Calculated properties

compound, symmetry, system, functional, result, observed
WCr, "Pm3̄m, no. 221", -, DFT (PBEsol), crystal density 14.57 g/cm³; average nearest-neighbor distance ⟨dNN⟩ 2.594 Å; average distance between Cr and its 8 nearest neighbours 2.594 Å; average distance between W and its 8 nearest neighbours 2.594 Å, -
CaNH, Cmcm, -, DFT (PBE), crystal density 2.30 g/cm³; signed distance to the hull of all other phases (positive above) 10 meV per atom; cohesive energy per atom 3.91 eV atom⁻¹, -
Cd5Ni2O8, Immm, -, r2SCAN+U, crystal density 7.13 g/cm³; signed distance to the hull of all other phases (positive above) 63 meV per atom, -
LiYPtSn, F-43m, -, DFT (PBEsol), crystal density 9.26 g/cm³, -
BiSnNi₃S₂, "R3̄m, no. 166", -, DFT (r2SCAN), crystal density 7.88 g/cm³; signed distance to the hull of all other phases (positive above) 36 meV per atom; cohesive energy per atom 3.95 eV atom⁻¹; electronic DOS g(EF) 0.27 per eV per atom, -
PtTe, "R3̄m, no. 166", -, vdW-DF-cx, crystal density 11.81 g/cm³; signed distance to the hull of all other phases (positive above) 2 meV per atom; electronic DOS g(EF) 0.50 per eV per atom, -
AlVO4, Cmcm, -, DFT (r2SCAN), crystal density 3.65 g/cm³; signed distance to the hull of all other phases (positive above) 21 meV per atom; cohesive energy per atom 6.11 eV atom⁻¹, -
chlorogermane, "Cmc2₁, no. 36", -, r2SCAN+D4, crystal density 2.29 g/cm³; signed distance to the hull of all other phases (positive above) 43 meV per atom, -
AlOsHf, "Pnma, no. 62", -, DFT (r2SCAN), crystal density 12.92 g/cm³; cohesive energy per atom 6.61 eV atom⁻¹; electronic DOS g(EF) 0.51 per eV per atom, -
SrKGeP₂, "Fmmm, no. 69", -, DFT (r2SCAN), crystal density 3.02 g/cm³; signed distance to the hull of all other phases (positive above) 58 meV per atom; cohesive energy per atom 3.37 eV atom⁻¹, -
cubic BaF2, Fm-3m, +1.5% uniaxial strain along [110], DFT (PBEsol), crystal density 4.941 g/cm³; average nearest-neighbor distance ⟨dNN⟩ 2.664 Å; shortest Ba–neighbor distance in the first coordination shell 2.664 Å; first-shell Ba bond distance (max.) 2.685 Å; average Poisson strain -0.468 %, unstrained BaF2 (Fm-3m): density = 4.89 g/cm³ (printed as specific gravity)
Ca3Pb, Pm-3m, -, DFT (PBE), crystal density 4.15 g/cm³; signed distance to the hull of all other phases (positive above) 36 meV per atom; cohesive energy per atom 2.55 eV atom⁻¹; electronic DOS g(EF) 0.28 per eV per atom, -
WNbNaO₆, "R3, no. 146", spin-unpolarized, DFT (r2SCAN), crystal density 5.72 g/cm³; cohesive energy per atom 6.16 eV atom⁻¹, -
rubidium copper trichloride, "P2₁/c, no. 14", -, r2SCAN+rVV10, crystal density 3.39 g/cm³; signed distance to the hull of all other phases (positive above) 22 meV per atom; cohesive energy per atom 3.21 eV atom⁻¹, -
AgBTe₂, "I4̄2d, no. 122", -, r2SCAN+rVV10, crystal density 6.49 g/cm³; signed distance to the hull of all other phases (positive above) 180 meV per atom; cohesive energy per atom 3.47 eV atom⁻¹, -
LiYGe, "P6₃mc, no. 186", -, DFT (r2SCAN), crystal density 4.657 g/cm³; average nearest-neighbor distance ⟨dNN⟩ 2.713 Å; lattice constant a 4.382 Å; c-axis length 7.226 Å; mean bond length between the Li site and its 3 nearest neighbours 2.532 Å, -